Computed values

crystal, space group, functional, average volume of lutetium atoms by Bader partitioning [Å^3], average volume of vanadium atoms by Bader partitioning [Å^3], average volume of oxygen atoms by Bader partitioning [Å^3]
LuVO4 (lutetium vanadium oxide), Cmcm, r2SCAN meta-GGA, 12.1, 7.6, 16.5